r2SCAN+rVV10 predicts that SnCaSe2F (P4/nmm, #129) has a bulk modulus K of 50 GPa.

r2SCAN gives Nb5S2 (C2/c, #15) a bulk modulus K of 190 GPa.

r2SCAN+rVV10 gives BiInBa2O (P2_1/m, #11) a bulk modulus K of 34 GPa.

r2SCAN gives Al2Ca3N4 (P2_12_12_1, #19) a bulk modulus K of 117 GPa.